Simulation summary

GeSi2C3 (space group P3m1) was studied in r2SCAN+rVV10, where its conventional cell volume equals 69.74 Å³, its number of formula units Z equals 1 and its volume per atom equals 11.62 Å³.

Ti2Zr4La2N9 (space group C2/m) was studied in PBEsol, where its conventional cell volume equals 444.7 Å³, its number of atoms in the cell equals 34 and its volume per atom equals 13.08 Å³.